Computed values

When an O-site vacancy (VO) in O₆Sr₂WZn in P2₁/c is calculated with the study of a defect in HSE06 (in r²SCAN's lattice), the distance of the deepest anion-vacancy transition level from the closest band edge in HSE06 is 1.11 eV and the E_C − E_D (HSE06) is 1.11 eV.